Computed values

## monoclinic Zr3Fe2Si4 in #12
r2SCAN results
Bader partial charge averaged over Zr sites: 1.52 e
Bader partial charge averaged over Fe sites: -0.53 e
Bader partial charge averaged over Si sites: -0.88 e

## tetragonal Ir4Rh4Zn4Al3In in #111
r2SCAN results
elastic-constant Debye temperature TD: 409.2 K

## Y3MgAlS7 in P63
r2SCAN results
phonon free energy at 50 K: 42 meV per atom
phonon free energy at 100 K: 39 meV per atom
phonon free energy at 200 K: 25 meV per atom
phonon free energy at 298 K: 1 meV per atom
phonon free energy at 600 K: -113 meV per atom
phonon free energy at 1000 K: -322 meV per atom

## Cu2ZnGeTe4 in I-4, P substituting for Cu (site 2 of 2), 25% P
PBEsol results
computed HOMO-LUMO gap: 0.000 eV